Simulation summary

Q: What does r2SCAN give for the titanium tantalum boride Ti₃Ta₂B₆ (space group Cmmm, No. 65)?
A: The interband ε2 (3 eV) is 15 and the interband ε2 (5 eV) is 9.8.